Simulation summary

| formula | space group | functional | result |
|---|---|---|---|
| (H$_{3}$O)$_{2}$MgZr$_{2}$(SO$_{4}$)$_{6}$·2H$_{2}$O | P1 | r2SCAN+rVV10 | in-plane electron mass 39 m_0; density of states effective mass for electrons 18 m_0; conduction band effective density of states N$_{c}$ at 300 K 1.9e+21 cm^-3; spacing of the two lowest CBs 0.23 eV; m$_{dh}$* 25 m_0; effective valence band density of states (300 K) 3.1e+21 cm^-3 |
| PbZnO2 | Pmn21 | r2SCAN+rVV10 | in-plane electron mass 0.50 m_0; density of states effective mass for electrons 1.6 m_0; conduction band effective density of states N$_{c}$ at 300 K 5e+19 cm^-3; spacing of the two lowest CBs 0.49 eV; valence-band hole effective mass 1.9 m_0; hole mass m$_{h}$ along the layers 1.5 m_0 |
| HgSb2S4 | C2/m | r2SCAN+rVV10 | in-plane electron mass 0.44 m_0; density of states effective mass for electrons 0.41 m_0; conduction band effective density of states N$_{c}$ at 300 K 6.6e+18 cm^-3; spacing of the two lowest CBs 0.46 eV; valence-band hole effective mass 1.2 m_0; hole mass m$_{h}$ along the layers 1.2 m_0 |
| Bi4O4I3Cl | Amm2 | r2SCAN+rVV10 | in-plane electron mass 0.25 m_0; density of states effective mass for electrons 0.58 m_0; conduction band effective density of states N$_{c}$ at 300 K 1.1e+19 cm^-3; spacing of the two lowest CBs 0.64 eV; valence-band hole effective mass 0.83 m_0; hole mass m$_{h}$ along the layers 0.56 m_0 |